Calculated properties

Formula  Symmetry  Functional  Result
gadolinium oxide Gd2O3  P-4m2, tetragonal  rigid-ion Morse (force field)  unit cell volume 88.31 Å³; number of formula units Z 1; volume per atom 17.66 Å³
BeCN2  R-3m, rhombohedral  DFT-r2SCAN  cell volume (hexagonal axes, 12 atoms) 97.44 Å³